Computed values

wurtzite BeSe / the study of doping limits (r2SCAN, against HSE06's band edges) / p-type Fermi-level pinning energy above the valence-band maximum: -0.89 eV / upper limit of the Fermi level under n-type doping, measured down from the CBM: 1.14 eV